Computed values

With an independent-particle absorption spectrum (r2SCAN+rVV10, shifted to HSE06's gap), we obtain for monoclinic LaKP$_{2}$Se$_{6}$ (P2$_{1}$/c) a photon energy at which the absorption coefficient reaches 1 μm⁻¹ of 3.10 eV, a long-wavelength birefringence in the independent-particle approximation of 0.141, a variation of the optical absorption onset with polarisation of 0.09 eV, a long-wavelength refractive index (IPA) of 2.52, an independent-particle electronic dielectric constant of 6.36 and a calculated offset of the absorption edge above E$_{g}$ of 0.11 eV.